Calculated properties

r2SCAN meta-GGA run on Cu2CdSiTeS3 [Cm], (110) surface, ending in half a plane of Cd over Te, from the bulk band edges finished: surface ionization energy = 4.59 eV
HISS run on ordered Ga0.5Al0.5Bi [R3m], (11-20)-oriented surface, 6.7 Å film finished: surface ionization energy = 4.69 eV
DFT-LDA run on Cs2MgCl4 [I4/mmm], (100) surface, 5.1 Å film finished: surface ionization energy = 6.04 eV
r2SCAN meta-GGA run on Ba2MgO3 [C2/c], (010)-oriented surface, 2 Ba termination above 2 O, from the bulk band edges finished: surface ionization energy = 3.13 eV
HSE06 hybrid DFT run on Ag2MgInF7 [Imma], (110) surface, ending in half a plane of F over F and 2 F, from the bulk band edges finished: surface ionization energy = 7.98 eV
r2SCAN+rVV10 run on Al2SnCl8 [C2/c], (100)-oriented surface finished: surface ionization energy = 7.78 eV
r2SCAN+rVV10 run on BiInS [C2/m], (100)-oriented surface finished: surface ionization energy = 4.90 eV
optPBE-vdW run on LaCoPoO6 [P312], (11-20) surface, 10.4 Å film finished: surface ionization energy = 5.94 eV
r2SCAN+rVV10 run on Er2HfS5 [Pnma], (001)-oriented surface (remark: 4f levels left out) finished: surface ionization energy = 6.46 eV
MS1 run on MoSSe [R3m], nanosheet, 1 layer (remark: doubtful) finished: surface ionization energy = 6.12 eV
r2SCAN+rVV10 run on Cd2GaSbS2 [Cmc2_1], (130)-oriented surface finished: surface ionization energy = 5.47 eV
r2SCAN meta-GGA run on Ga4GeSb2Te [I-42m], (100)-oriented surface, 12.1 Å film finished: surface ionization energy = 4.47 eV